Calculated properties

BEEF-vdW gives Sc2TiN3 in Immm a unit-cell volume (12 atoms) of 129.6 Å³.

PBEsol predicts that CdZnSnGeO6 in R3 (remark: doubtful: it relaxed to a cell whose proportions differ from the given one's by over 8%) has a unit cell volume (hexagonal axes) of 350.1 Å³, a number of formula units Z of 3 and a volume per atom of 11.67 Å³.

PBE predicts that CdAl2HfO6 in P-3m1 has a volume of the conventional unit cell (Z = 1) of 115.0 Å³ and a volume per atom of 11.50 Å³.

r²SCAN+U gives Al2Si2O7 in C2/c a unit cell volume (Z = 4) of 462.9 Å³.

r²SCAN+rVV10 gives Cs3Rb2InI6 in C2/m a unit cell volume of 1224 Å³ and a number of atoms in the cell of 24.

PBEsol predicts that barium zinc tungstate (Ba2ZnWO6) in R-3m has a volume of the conventional unit cell (hexagonal axes) of 823.3 Å³ and a number of formula units Z of 6.

r²SCAN gives Pt4Cu2Se3S3 in P3m1 a unit cell volume (12 atoms) of 217.4 Å³.

r²SCAN+rVV10 predicts that delta-cadmium(II) iodate has a unit-cell volume of 556.9 Å³ and a number of formula units Z of 4.